Simulation summary

formula, space group, functional, remark, result
cubic VIr3, Pm-3m, optB88-vdW, -, unit cell volume 56.38 Å³; number of formula units Z 1
orthorhombic GdSBr, Pmmn, r²SCAN+rVV10, -, unit-cell volume (Z = 2) 178.1 Å³; volume per atom 29.69 Å³
monoclinic ordered PtGeTe0.5S0.5, P2_1, PBEsol, -, cell volume V (12 atoms) 224.4 Å³
rhombohedral Hf2AsTe2, R-3m, r2SCAN, -, "unit-cell volume (hexagonal axes, Z = 3) 401.6 Å³; volume per atom 26.77 Å³"
A-site-ordered spinel LiInCr4S8, -, r2SCAN, -, volume of the unit cell 1057 Å³; number of atoms in the cell 56
triclinic Ag2IrWO6, P-1, r2SCAN, -, volume of the unit cell 271.2 Å³; number of atoms in the cell 20
tetragonal Mn6AgZnN2, P4/mmm, SevenNet-0 (machine-learned potential), -, unit cell volume 120.3 Å³; number of atoms in the cell 10
monoclinic HfZr4VN6, Pm, MACE-MPA-0 (machine-learned potential), -, volume of the conventional unit cell (Z = 1) 139.8 Å³
tetragonal Ru2CuAl3, P4/mmm, OFR2, -, volume of the unit cell 78.63 Å³; number of atoms in the cell 6
CoPt, P4/nmm, MS-PBEl, -, conventional cell volume 51.75 Å³; number of formula units Z 2
Si5Ge3, P-43m, PBE, -, unit cell volume 173.4 Å³; number of formula units Z 1; volume per atom 21.68 Å³
cubic spinel CdIn2O4, -, RPBE, -, unit cell volume (Z = 8) 847.0 Å³
trigonal InGa4AlSb6, P3m1, PBEsol, -, unit cell volume 356.5 Å³; number of formula units Z 1
orthorhombic SnSiO4, Pnc2, SevenNet-0+D3(BJ) (machine-learned potential), doubtful: it relaxed to a cell whose proportions differ from the given one's by over 8%, volume of the conventional unit cell 123.5 Å³; number of formula units Z 2
tetragonal Zr4As5S3, P4mm, PBE, -, unit cell volume (12 atoms) 225.2 Å³; volume per atom 18.77 Å³
monoclinic InGaS3, Cc, r2SCAN, -, cell volume V 948.0 Å³; number of atoms in the cell 40
hexagonal Sr2PtAl2Ga, P-6m2, PBEsol, -, cell volume V 149.8 Å³; number of formula units Z 1
Cu2ReO5, C2/m, r2SCAN, -, cell volume (32 atoms) 434.9 Å³; volume per atom 13.59 Å³
Ga2Ge2O7, P21/c, r2SCAN, -, volume of the conventional unit cell (22 atoms) 262.7 Å³
monoclinic MoNiIrSi2, P2_1/m, r2SCAN, -, cell volume (80 atoms) 1065 Å³
tetragonal LiYTe2, I4_1/amd, WC, -, unit-cell volume 445.8 Å³; number of atoms in the cell 16; volume per atom 27.86 Å³
Tm2TeS2, Immm, PBEsol, -, cell volume V 278.2 Å³; number of formula units Z 2
beta-ZnP2, -, PBE, -, cell volume 483.8 Å³; number of formula units Z 8
NbRuIrCo, Pmmm, r2SCAN, -, conventional cell volume 55.14 Å³; number of atoms in the cell 4; volume per atom 13.79 Å³